Calculated properties

r2SCAN+rVV10 run on MnFePdNi5 [Amm2] (remark: another spin order may be lower) finished: total spin moment per formula unit = 10.84 μB
vdW-DF2 run on Li2EuGeS4 [I-42m, #121] finished: magnetic moment per formula unit = 6.99 μB
r2SCAN+rVV10 run on CaSnI4 [P21/m, #11] finished: M_tot = 0.00 μB per formula unit
LDA+SOC run on Mn2Ru4Al3In3 [I4/mmm] (remark: another spin order may be lower) finished: magnetic moment per formula unit = 6.39 μB
r2SCAN+U run on Ag2CuGeO4 [C2/m, #12] (remark: the magnetic order is undecided) finished: net magnetic moment = 1.00 μB/formula unit
r2SCAN meta-GGA run on FePdMg2N [P4/mmm, #123] (remark: another spin order may be lower) finished: net magnetic moment = 3.06 μB per formula unit
r2SCAN meta-GGA run on CoRhO3 [R3c] finished: total magnetic moment = 0.00 μB/formula unit
r2SCAN meta-GGA run on NiSiP [P213] finished: total magnetic moment = 0.00 μB/formula unit
r2SCAN0 run on GaRhF6 [R-3, #148] finished: magnetic moment per formula unit = 0.00 μB
PBE+U run on Na13AgNi2O9 [P3, #143] (remark: another spin order may be lower) finished: magnetic moment = 4.0 μB per formula unit
r2SCAN meta-GGA run on Ag4Cr3NiO8 [P2/m] (remark: another spin order may be lower) finished: total magnetic moment = 10.00 μB/formula unit
r2SCAN+rVV10 run on FeGeTe3 [Pca21, #29] finished: magnetic moment per formula unit = 0.00 μB
DFT (PBEsol) run on NiPt2 [I4/mmm, #139] finished: magnetic moment = 1.39 μB per formula unit
PBE+D3(BJ) run on VSnS4 [C2/m, #12] (remark: another spin order may be lower) finished: magnetic moment = 0.70 μB/formula unit
DFT (PBEsol) run on neodymium tantalate [P21/c, #14] (remark: 4f moments left out) finished: magnetic moment = 0.00 μB per formula unit
LAK run on Li3RhO4 [Cmmm, #65] (remark: not the ground state) finished: net magnetisation per formula unit = 1.99 Bohr magnetons